{"compound": "TiMo3Mn2B4", "space_group": "Amm2", "system": "j: 0.55, double counting: fixed, bands: pbesol, kelvin: 600", "method": "PBEsol+DMFT at 600 K with J = 0.55 eV and a fixed double counting", "magnetic-ion character at the poorer band edge in DMFT, set to 0 if gapless or if a wide band determines the gap [%]": 0.00}
{"compound": "Na2TlSbBr6", "space_group": "R3", "method": "r2SCAN+rVV10", "conduction-band effective mass [m0]": 1.60}
{"compound": "chalcopyrite CdSiAs2", "space_group": "I-42d", "system": "applied [110]–[001] shear of +1.5%", "method": "r²SCAN", "E(ε) − E(0) [meV atom⁻¹]": 0.800, "τ_shear [GPa]": 0.714}
{"compound": "La2Pd6AuB", "space_group": "C2/m", "method": "r²SCAN", "plasma frequency [eV]": 2.79, "rms band velocity at the Fermi level [×10⁵ m/s]": 4.62, "ρ_0 × λ [×10⁻¹⁶ Ω m²]": 30.5, "minimum plasma frequency [eV]": 2.64, "highest plasma frequency ω_p in any direction [eV]": 2.89, "ρ_0λ along the best axis [×10⁻¹⁶ Ω m²]": 28.7}
{"compound": "trigonal hafnium diselenide (0001) deposited on half-Heusler DyNiSb(100)", "method": "r2SCAN+rVV10 with HSE06 band edges", "remark": "4f levels left out", "valence band discontinuity ΔE_v (positive if higher in the film) [eV]": -0.54, "conduction band discontinuity ΔE_c (positive if higher in the film) [eV]": 0.03}
{"compound": "Y2Pt2Bi", "space_group": "P4/mbm", "method": "r²SCAN", "calculated band-gap energy (incl. SOC) [eV]": 0.00}
{"compound": "Fr3SiTe3", "space_group": "C2/m", "method": "r2SCAN+rVV10", "Bader volume averaged over Fr sites [Å³]": 46.5, "Bader volume averaged over Si sites [Å³]": 17.2, "Bader volume averaged over Te sites [Å³]": 54.3}
{"compound": "Ge5Se4S", "space_group": "C2/m", "method": "r²SCAN", "nearest-neighbour Ge–S distance [angstrom]": 2.74, "nearest-neighbour Ge–Se distance [angstrom]": 2.77}
{"compound": "Li2TcI6", "space_group": "R-3", "method": "r2SCAN+rVV10", "V/N [Å^3/atom]": 32.2}
{"compound": "ordered BeSn0.5Si0.5As2", "space_group": "I-4", "method": "r²SCAN", "remark": "signs depend on the cell's orientation", "Pockels coefficient r63 [pm/V]": -1.23, "Pockels coefficient r41 [pm/V]": -0.89, "Pockels coefficient r51 [pm/V]": 0.26, "Pockels coefficient r13 [pm/V]": 0.15}
{"compound": "GaP", "method": "Boltzmann equation in the hybrid HSE06", "relative coherence contribution to the lattice thermal conductivity at 300 K (BTE, HSE06) [%]": 0.38, "max/min LTC anisotropy at 300 K (DFT-HSE06 + BTE)": 1.00, "lattice thermal conductivity along the least conductive direction at 300 K (BTE, HSE06) [W/(m·K)]": 106.43, "avg. phonon linewidth/frequency (300 K, BTE, HSE06) [%]": 0.56, "HSE06 lattice thermal conductivity κ_lat at 300 K, averaged over x, y and z [W/(m·K)]": 106.4, "lab value": "thermal conductivity = 0.77 W/(cm K) (cubic, 300 K)"}
{"compound": "CaB2O4", "space_group": "I4/m", "method": "HSE06", "calculated band gap E_g [eV]": 7.23}